Computed values

Formula	Space group	Theory	Result
CsRbBa2P2	P-4m2, tetragonal	PET-OMat-S (machine-learned potential)	volume of the unit cell 247.8 Å³; number of atoms in the cell 6; volume per atom 41.30 Å³
MgHgTh2N4	Pmm2, orthorhombic	PBEsol	volume of the unit cell 126.9 Å³; number of formula units Z 1
full-Heusler Ni2NbSn	-	r2SCAN	volume of the unit cell 232.5 Å³; number of formula units Z 4
Fe13Ge3	Pm-3m, cubic	r2SCAN	volume of the unit cell (Z = 1) 191.8 Å³
CaCuN	P42/mmc	r2SCAN+rVV10	volume of the unit cell (Z = 2) 89.94 Å³
Cs2TiCl4	C2/c, monoclinic	r2SCAN+U	volume of the unit cell 2772 Å³; number of atoms in the cell 84
CuZnVO4	Cmcm, orthorhombic	r2SCAN+D3(BJ)	volume of the unit cell 303.6 Å³; number of atoms in the cell 28
NbSe2	I41/a	PBEsol	volume of the unit cell (Z = 16) 1096 Å³